DFT results

UBi3Rb3Se8 (R-3m, No. 166) by r2SCAN+rVV10 => net spin moment 0.00 μB/atom